Simulation summary

## Hf2FeAu (space group P4/mmm)
r2SCAN + spin-orbit coupling results
magnetic anisotropy constant: 0.46 MJ/m³
magnetic anisotropy energy: 0.21 meV per magnetic atom

## FrMnP (space group P4/nmm)
r2SCAN + spin-orbit coupling results
magnetic anisotropy constant: 0.57 MJ/m³
magnetic anisotropy energy: 0.30 meV per magnetic atom

## Hf5Fe4Co (space group P4/mmm)
r2SCAN + spin-orbit coupling results
magnetic anisotropy constant: 1.68 MJ/m³
magnetic anisotropy energy: 0.33 meV per magnetic atom

## CrPd5Ag2 (space group I4/mmm)
r2SCAN + spin-orbit coupling results
magnetic anisotropy constant: -0.76 MJ/m³
magnetic anisotropy energy: -0.58 meV per magnetic atom

## FePd6Au5 (space group Cmmm)
r2SCAN + spin-orbit coupling results
magnetic anisotropy constant: 0.12 MJ/m³
magnetic anisotropy energy: 0.14 meV per magnetic atom
magnetic anisotropy field: 1.1 T
magnetic hardness parameter: 1.45
bound on the energy product: 14 kJ/m³
spin magnetisation: 0.27 T

## NiPt9In2 (space group P4/mmm)
r2SCAN + spin-orbit coupling results
magnetic anisotropy constant: 0.13 MJ/m³
magnetic anisotropy energy: 0.16 meV per magnetic atom

## MnFe3Rh4 (space group P4/mmm)
r2SCAN + spin-orbit coupling results
magnetic anisotropy constant: 0.13 MJ/m³
magnetic anisotropy energy: 0.022 meV per magnetic atom
magnetic hardness parameter: 0.20
bound on the energy product: 234 kJ/m³
spin magnetisation: 1.96 T

## FeNi8Pt2 (space group C2/m)
r2SCAN + spin-orbit coupling results
magnetic anisotropy constant: 1.51 MJ/m³
magnetic anisotropy field: 4.3 T
magnetic hardness parameter: 1.56
bound on the energy product: 155 kJ/m³
spin magnetisation: 0.88 T

## SrCoNiGe2 (space group I-4m2)
r2SCAN + spin-orbit coupling results
magnetic anisotropy constant: 0.076 MJ/m³
magnetic anisotropy energy: 0.042 meV per magnetic atom

## ScZr2Co9 (space group R-3m)
r2SCAN + spin-orbit coupling results
magnetic anisotropy constant: 1.61 MJ/m³
magnetic anisotropy energy: 0.18 meV per magnetic atom
magnetic anisotropy field: 4.8 T
magnetic hardness parameter: 1.70
bound on the energy product: 138 kJ/m³
spin magnetisation: 0.83 T

## C15H13Br2MnN3 (space group P-1)
r2SCAN + spin-orbit coupling results
magnetic anisotropy constant: 0.015 MJ/m³
magnetic anisotropy energy: 0.034 meV per magnetic atom

## YZr2Co2 (space group I4/mmm)
r2SCAN + spin-orbit coupling results
magnetic anisotropy constant: -0.018 MJ/m³
magnetic anisotropy energy: -0.0055 meV per magnetic atom

## Rb2WBr2F4 (space group I4/mmm)
r2SCAN + spin-orbit coupling results
remark: may be wrong, to judge by measurements
magnetic anisotropy constant: -20.0 MJ/m³
magnetic anisotropy energy: -26 meV per magnetic atom

## Sc2MgCo2 (space group Immm)
r2SCAN + spin-orbit coupling results
magnetic anisotropy constant: 0.089 MJ/m³
magnetic anisotropy energy: 0.024 meV per magnetic atom

## Fe3Al (space group Immm)
r2SCAN + spin-orbit coupling results
magnetic anisotropy constant: 1.20 MJ/m³
magnetic anisotropy energy: 0.12 meV per magnetic atom
magnetic anisotropy field: 1.7 T
magnetic hardness parameter: 0.69
bound on the energy product: 627 kJ/m³
spin magnetisation: 1.78 T
lab value: Fe3Al (Fe3Al-type ordered, Fm-3m): magnetic anisotropy constant = -0.008 MJ/m³ (298 K, K1, annealed, ordered); Fe3Al (Fm-3m): saturation magnetisation = 1.4 T

## NbMn2 (space group P63/mmc)
r2SCAN + spin-orbit coupling results
magnetic anisotropy constant: 0.98 MJ/m³
magnetic anisotropy energy: 0.14 meV per magnetic atom

## FeCo3 (space group Immm)
r2SCAN + spin-orbit coupling results
magnetic anisotropy constant: 0.14 MJ/m³
magnetic anisotropy field: 0.16 T
magnetic hardness parameter: 0.19
bound on the energy product: 260 kJ/m³
spin magnetisation: 2.24 T

## ScMnCu4Al2 (space group P4/mmm)
r2SCAN + spin-orbit coupling results
magnetic anisotropy constant: -0.10 MJ/m³
magnetic anisotropy energy: -0.072 meV per magnetic atom
spin magnetisation: 0.39 T

## Fe2Zn (space group I4/mmm)
r2SCAN + spin-orbit coupling results
magnetic anisotropy constant: 1.81 MJ/m³
magnetic anisotropy energy: 0.21 meV per magnetic atom
magnetic anisotropy field: 2.8 T
magnetic hardness parameter: 0.93
bound on the energy product: 519 kJ/m³
spin magnetisation: 1.61 T

## Zr2TiAl3 (space group P63/mmc)
r2SCAN + spin-orbit coupling results
magnetic anisotropy constant: 0.059 MJ/m³
magnetic anisotropy energy: 0.041 meV per magnetic atom
spin magnetisation: 0.09 T

## FeCo7Ni4 (space group P-1)
r2SCAN + spin-orbit coupling results
magnetic anisotropy constant: 0.77 MJ/m³
magnetic anisotropy energy: 0.053 meV per magnetic atom
magnetic anisotropy field: 1.1 T
magnetic hardness parameter: 0.58
bound on the energy product: 572 kJ/m³
spin magnetisation: 1.70 T

## Sc2FeGa8 (space group P4/mmm)
r2SCAN + spin-orbit coupling results
magnetic anisotropy constant: -0.17 MJ/m³
magnetic anisotropy energy: -0.19 meV per magnetic atom

## Zr3TaFe4 (space group P4/mmm)
r2SCAN + spin-orbit coupling results
magnetic anisotropy constant: 1.19 MJ/m³
magnetic anisotropy energy: 0.23 meV per magnetic atom

## FeRhPtGa (space group I-4m2)
r2SCAN + spin-orbit coupling results
magnetic anisotropy constant: -5.81 MJ/m³
magnetic anisotropy energy: -2.0 meV per magnetic atom
spin magnetisation: 0.86 T